Calculated properties

* cubic AgCaSb [F$\bar{4}$3m, no. 216]: a learned potential, quasi-harmonic to first order, on a structure that the potential relaxed and DFT didn't α$_L$ (directional avg., 300 K, ML potential) 16.9 ppm/K, mean linear thermal expansion coefficient from 300 to 1000 K predicted by a machine-learning potential 17.3 ppm/K, Grüneisen γ (300 K, ML potential) 1.84, (∂P/∂T)_V at room temperature from a machine-learned interatomic potential 2.87 MPa/K, axial thermal expansivity along a at room temperature using a machine-learned force field 16.9 ppm/K, linear thermal expansion coefficient along the b axis at room temperature from a machine-learned potential 16.9 ppm/K
* YbLuNi2 [Fm-3m]: a learned potential, quasi-harmonic to first order, on a structure that the potential relaxed and DFT didn't α$_L$ (directional avg., 300 K, ML potential) 12.7 ppm/K, mean linear thermal expansion coefficient from 300 to 1000 K predicted by a machine-learning potential 12.9 ppm/K, Grüneisen γ (300 K, ML potential) 1.57, (∂P/∂T)_V at room temperature from a machine-learned interatomic potential 3.56 MPa/K, axial thermal expansivity along a at room temperature using a machine-learned force field 12.7 ppm/K, linear thermal expansion coefficient along the b axis at room temperature from a machine-learned potential 12.7 ppm/K
* hexagonal PdLuAs [P6$_3$/mmc, no. 194]: a learned potential, quasi-harmonic to first order, on a structure that the potential relaxed and DFT didn't α$_L$ (directional avg., 300 K, ML potential) 11.8 ppm/K, mean linear thermal expansion coefficient from 300 to 1000 K predicted by a machine-learning potential 12.0 ppm/K, Grüneisen γ (300 K, ML potential) 1.90, (∂P/∂T)_V at room temperature from a machine-learned interatomic potential 4.03 MPa/K, axial thermal expansivity along a at room temperature using a machine-learned force field 10.2 ppm/K, linear thermal expansion coefficient along the b axis at room temperature from a machine-learned potential 10.2 ppm/K
* NbRuSb [F-43m]: PET-OMAD, quasi-harmonic to first order, on a structure that the potential relaxed and DFT didn't α$_L$ (directional avg., 300 K, ML potential) 8.0 ppm/K, mean linear thermal expansion coefficient from 300 to 1000 K predicted by a machine-learning potential 8.4 ppm/K, Grüneisen γ (300 K, ML potential) 1.96, (∂P/∂T)_V at room temperature from a machine-learned interatomic potential 3.97 MPa/K, axial thermal expansivity along a at room temperature using a machine-learned force field 8.0 ppm/K, linear thermal expansion coefficient along the b axis at room temperature from a machine-learned potential 8.0 ppm/K
* hexagonal Sn$_4$Zr$_5$ [P6$_3$/mcm, no. 193]: a learned potential, quasi-harmonic to first order, on a structure that the potential relaxed and DFT didn't α$_L$ (directional avg., 300 K, ML potential) 9.8 ppm/K, mean linear thermal expansion coefficient from 300 to 1000 K predicted by a machine-learning potential 10.1 ppm/K, Grüneisen γ (300 K, ML potential) 1.83, (∂P/∂T)_V at room temperature from a machine-learned interatomic potential 3.32 MPa/K, axial thermal expansivity along a at room temperature using a machine-learned force field 9.5 ppm/K, linear thermal expansion coefficient along the b axis at room temperature from a machine-learned potential 9.5 ppm/K
* rhombohedral Hg$_2$Pd$_3$S$_2$ [R$\bar{3}$m, no. 166]: PET-OMAD, quasi-harmonic to first order (on a structure that the potential relaxed and DFT didn't) α$_L$ (directional avg., 300 K, ML potential) 15.2 ppm/K, axial thermal expansivity along a at room temperature using a machine-learned force field 12.3 ppm/K, linear thermal expansion coefficient along the b axis at room temperature from a machine-learned potential 12.3 ppm/K, linear thermal expansion coefficient α$_c$ at room temperature calculated with a machine learning interatomic potential 20.9 ppm/K
* In4Te3 [I-43d]: a learned potential, quasi-harmonic to first order, on a structure that the potential relaxed and DFT didn't α$_L$ (directional avg., 300 K, ML potential) 25.8 ppm/K, Grüneisen γ (300 K, ML potential) 2.20, (∂P/∂T)_V at room temperature from a machine-learned interatomic potential 3.06 MPa/K, axial thermal expansivity along a at room temperature using a machine-learned force field 25.8 ppm/K, linear thermal expansion coefficient along the b axis at room temperature from a machine-learned potential 25.8 ppm/K, linear thermal expansion coefficient α$_c$ at room temperature calculated with a machine learning interatomic potential 25.8 ppm/K
* orthorhombic IrScY$_2$ [Pnma, no. 62]: a learned potential, quasi-harmonic to first order, on a structure that the potential relaxed and DFT didn't α$_L$ (directional avg., 300 K, ML potential) 9.7 ppm/K, mean linear thermal expansion coefficient from 300 to 1000 K predicted by a machine-learning potential 10.0 ppm/K, Grüneisen γ (300 K, ML potential) 1.32, (∂P/∂T)_V at room temperature from a machine-learned interatomic potential 2.11 MPa/K, axial thermal expansivity along a at room temperature using a machine-learned force field 9.3 ppm/K, linear thermal expansion coefficient along the b axis at room temperature from a machine-learned potential 17.5 ppm/K
* hexagonal SnNi$_2$Tb [P6$_3$/mmc, no. 194]: a learned potential, quasi-harmonic to first order, on a structure that the potential relaxed and DFT didn't α$_L$ (directional avg., 300 K, ML potential) 12.0 ppm/K, mean linear thermal expansion coefficient from 300 to 1000 K predicted by a machine-learning potential 12.3 ppm/K, Grüneisen γ (300 K, ML potential) 1.64, (∂P/∂T)_V at room temperature from a machine-learned interatomic potential 3.72 MPa/K, axial thermal expansivity along a at room temperature using a machine-learned force field 10.5 ppm/K, linear thermal expansion coefficient along the b axis at room temperature from a machine-learned potential 10.5 ppm/K
* cubic GaCu$_2$Lu [Fm$\bar{3}$m, no. 225]: a learned potential, quasi-harmonic to first order, on a structure that the potential relaxed and DFT didn't α$_L$ (directional avg., 300 K, ML potential) 16.8 ppm/K, mean linear thermal expansion coefficient from 300 to 1000 K predicted by a machine-learning potential 17.1 ppm/K, Grüneisen γ (300 K, ML potential) 2.07, (∂P/∂T)_V at room temperature from a machine-learned interatomic potential 5.29 MPa/K, axial thermal expansivity along a at room temperature using a machine-learned force field 16.8 ppm/K, linear thermal expansion coefficient along the b axis at room temperature from a machine-learned potential 16.8 ppm/K
* HoGa2 [Imma]: a learned potential, quasi-harmonic to first order, on a structure that the potential relaxed and DFT didn't α$_L$ (directional avg., 300 K, ML potential) 14.3 ppm/K, mean linear thermal expansion coefficient from 300 to 1000 K predicted by a machine-learning potential 14.7 ppm/K, Grüneisen γ (300 K, ML potential) 1.71, (∂P/∂T)_V at room temperature from a machine-learned interatomic potential 3.48 MPa/K, axial thermal expansivity along a at room temperature using a machine-learned force field 12.4 ppm/K, linear thermal expansion coefficient along the b axis at room temperature from a machine-learned potential 17.7 ppm/K
* tetragonal InYb$_2$Ge$_2$ [P4/mbm, no. 127]: a learned potential, quasi-harmonic to first order, on a structure that the potential relaxed and DFT didn't α$_L$ (directional avg., 300 K, ML potential) 21.4 ppm/K, Grüneisen γ (300 K, ML potential) 1.79, (∂P/∂T)_V at room temperature from a machine-learned interatomic potential 3.25 MPa/K, axial thermal expansivity along a at room temperature using a machine-learned force field 22.1 ppm/K, linear thermal expansion coefficient along the b axis at room temperature from a machine-learned potential 22.1 ppm/K, linear thermal expansion coefficient α$_c$ at room temperature calculated with a machine learning interatomic potential 20.2 ppm/K